DFT results

We ran r2SCAN on Ba4LaTa3O12 [Im-3m] and found that its formation energy per atom is -3.2 eV atom⁻¹. We ran r2SCAN on cubic NaIr4P12 [Im-3] and found that its formation energy per atom is -0.7 eV atom⁻¹. We ran r2SCAN on tetragonal YRhGa6 [P4/mmm] and found that its formation energy per atom is -0.5 eV atom⁻¹. When tetragonal VNO [I41md] is calculated with PBEsol, the formation energy per atom is -1.4 eV atom⁻¹. We ran vdW-DF3-opt2 on K2Mg(CO3)2 [R-3m] and found that its formation energy per atom is -2.1 eV atom⁻¹. We ran r2SCAN+U on triclinic ZnCoGe2O6 [P-1] and found that its formation energy per atom is -1.7 eV atom⁻¹. We ran r2SCAN+rVV10 on MoBr2Cl2 [C2/m] and found that its formation energy per atom is -1.0 eV atom⁻¹. We ran r2SCAN on MgCu2In [Fm-3m] and found that its formation energy per atom is -0.1 eV atom⁻¹.